DFT results

[GGA-PBEsol] tetragonal Mn-Fe-Pd-Ni compound MnFePd3Ni3 in P4mm, neutral Pd-on-Fe antisite defect, vs. pure elements, 32 atoms/cell: E_form = 0.64 eV
[GGA-PBEsol] monoclinic Ti2GeSi3 in Cm: volume per atom = 14.3 Å3/atom
[r²SCAN] orthorhombic Sc-Ni-Zn compound Sc6Ni5Zn in Cmmm: average interband ε₂ between 800 and 2500 nm = 17
[r²SCAN] hexagonal barium lanthanum nickel silicide (BaLaNi4Si2) in P-6m2: Ni 3d orbital occupancy per atom = 8.9, nickel 3d band centre (filled states only, Fermi level at zero) = -2.02 eV, Si 3p orbital occupancy per atom = 3.4, silicon 3p band centre (filled states only, Fermi level at zero) = -3.39 eV
[r²SCAN] monoclinic Fr2GeB4O9 in C2: EFG Vzz (Ge) = -6.09 ×10²¹ V/m², ηQ(Ge) = 0.67, absolute value of the nuclear quadrupole coupling constant of germanium = 28.9 MHz, highest Ge NQR frequency = 4.63 MHz
[GGA-PBEsol] K5AgO2Se in P4/mmm, on the lattice of K5AgO2Po: electron effective mass m* = 0.49 mₑ
[r2SCAN+D3] amorphous Ge22Si15Se63 (remark: a learned potential made the glass): formation energy = -0.278 eV per atom
[LAK] orthorhombic W2VCN2 in Amm2, lattice fixed to that of NbW2CN2: near-Fermi-level density of states (DOS, window half-width ≈ 0.2 eV) = 0.398 states/eV per atom
[r2SCAN+rVV10 shifted to the HSE06 gap] orthorhombic cesium magnesium chromium sulfide (Cs2MgCrS4) in Fddd: static refractive index n(0) = 2.03, ε_inf = 4.14, refractive index at a wavelength of 589 nm = 2.19, static electronic birefringence = 0.089, refractive-index anisotropy at 589 nm = 0.096, direct absorption onset at α = 1 μm⁻¹ = 2.44 eV
[HSE] V4Mo in R-3m, (0001) surface, 17.4 Å film (remark: doubtful: it includes the strain energy of another functional's geometry): specific surface energy = 3.23 J/m²
[GW (G₀W₀@r2SCAN)] trigonal gallium aluminum antimonide (GaAlSb2) in P3m1: computed smallest direct gap = 1.043 eV
[r2SCAN+rVV10] amorphous 33BaO–33SiO2–24.2ZrO2–9.9La2O3 (mol%) (remark: a learned potential made the glass; this method failed its lab check; its conductivities tend to be low): Allen-Feldman thermal conductivity at 300 K = 0.538 W m⁻¹ K⁻¹, thermal diffusivity at 300 K = 0.276 mm²/s
[PBEsol+D3(BJ)] monoclinic Ga3PAs2 in Cc: computed smallest direct gap = 0.858 eV
[r²SCAN] trigonal RhSrSbO6 in P312: shear modulus of elasticity = 42.8 GPa, modulus of elasticity in tension = 113 GPa, Poisson's ratio σ = 0.31, crystallographic density Dx = 5.30 g/cm³, hydrostatic bulk modulus = 90.5 GPa, universal anisotropy index (5G_V/GR + KV/KR − 6) = 1.1
[r²SCAN] CsMoF7 in Pa-3: K0 = 16 GPa
[r2SCAN+rVV10] tetragonal calcium lanthanum magnesium nitride (CaLa2MgN) in P4/mmm (remark: metallic, and in good metals electrons carry most of the heat): Pugh's ratio B/G = 1.61, longitudinal sound velocity = 4.74 km s⁻¹, vt = 2.77 km s⁻¹, average acoustic velocity = 3.07 km s⁻¹, TD = 306 K, minimum lattice thermal conductivity κ_min = 0.64 W m⁻¹ K⁻¹